Simulation summary

tetragonal CrLaAsO (P4/nmm)
functional: r2SCAN + SOC
magnetic anisotropy constant K: 0.32 MJ/m³
magnetocrystalline anisotropy (MCA): 0.15 meV per magnetic atom

rhombohedral AuCoSe2 (R-3m)
functional: r²SCAN
minimum Co–Se interatomic distance: 2.37 angstrom
minimum Au–Se interatomic distance: 2.43 angstrom

monoclinic HgY2O4(111) surface (C2/m)
functional: r²SCAN
specific surface energy: 0.8 J m-2

P6/mmm YSi2(10-11) on Fm-3m HoS(100)
functional: r2SCAN+rVV10
ideal work of separation: 1.25 J m-2
shortest film–substrate distance: 2.81 angstrom
CPD: 1.62 eV